Formula	Space group	Method	Result
LaNi6Y2	P6/mmm	r2SCAN + SOC	orbital magnetic moment of nickel with spins along c 0.037 μB; Ni orbital moment for magnetization along the a axis 0.018 μB
CrFe	Cmme	r2SCAN + SOC	Cr orbital moment for magnetization along the a axis -0.003 μB; Cr orbital magnetic moment (spin quantization axis along b) -0.002 μB
Ti2CrCoIr2Ga2	P-4m2	r2SCAN + SOC	orbital magnetic moment of titanium with spins along c -0.008 μB
CrGeRhRu	F-43m	r2SCAN + SOC	Ru orbital moment for magnetization along [110] 0.006 μB
AlIrNbNi	I-4m2	r2SCAN + SOC	Nb orbital moment for magnetization along the a axis -0.006 μB; Ni orbital moment for magnetization along the a axis 0.023 μB
Al2Ir2MnNi2Ti	P-4m2	r2SCAN + SOC	Ir orbital moment for magnetization along [110] 0.001 μB
zincblende CrN	-	r2SCAN + SOC	Cr orbital moment for magnetization along the a axis -0.011 μB
InNi2Pt	P4/mmm	r2SCAN + SOC	orbital magnetic moment of platinum with spins along c 0.019 μB; Pt orbital moment for magnetization along the a axis 0.041 μB
AuNSc2V	P4/mmm	r2SCAN + SOC	orbital magnetic moment of vanadium with spins along c -0.015 μB; V orbital magnetic moment (spin quantization axis along b) -0.062 μB
CoIrMnW	Pmmm	r2SCAN + SOC	Mn orbital magnetic moment (spin quantization axis along b) 0.057 μB; Co orbital magnetic moment (spin quantization axis along b) 0.108 μB; orbital magnetic moment of manganese with spins along c 0.052 μB
Fe5Ni2Pt	I4/mmm	r2SCAN + SOC	orbital magnetic moment of nickel with spins along c 0.040 μB; orbital magnetic moment of platinum with spins along c 0.096 μB; Ni orbital moment for magnetization along the a axis 0.041 μB; Pt orbital moment for magnetization along the a axis 0.103 μB
In2Pt9V	P4/mmm	r2SCAN + SOC	orbital magnetic moment of vanadium with spins along c 0.073 μB; V orbital moment for magnetization along the a axis 0.054 μB
Nb2NiPt9	P4/mmm	r2SCAN + SOC	orbital magnetic moment of nickel with spins along c 0.063 μB
AsCrPd	P-62m	r2SCAN + SOC	orbital magnetic moment of palladium with spins along c 0.006 μB; Pd orbital moment for magnetization along the a axis 0.014 μB
FeMoNb2	P4/mmm	r2SCAN + SOC	orbital magnetic moment of niobium with spins along c -0.008 μB; orbital magnetic moment of iron with spins along c 0.055 μB; Fe orbital moment for magnetization along the a axis 0.053 μB
ScNbFe4	F-43m	r2SCAN + SOC	Sc orbital moment for magnetization along the a axis -0.004 μB; Nb orbital moment for magnetization along the a axis -0.017 μB; Fe orbital moment for magnetization along the a axis 0.038 μB